tetragonal zircon BiVO₄ [I4₁/amd]
functional: PBEsol
unit cell volume (Z = 4): 341.7 Å³
volume per atom: 14.24 Å³